Simulation summary

Q: What does r2SCAN meta-GGA give for Nd3RuO7 (Amm2)?
A: The largest spin moment within a sphere without 4f moments is 1.52 μB and the best other order less best altermagnet is -4.8 meV per magnetic atom.